Calculated properties

optB88-vdW run on CaZn2Ag2 [I4/mmm] finished: unit-cell volume = 204.5 Å³, number of atoms in the cell = 10, volume per atom = 20.45 Å³
PBEsol run on WC-type MoP finished: unit cell volume (Z = 1) = 28.32 Å³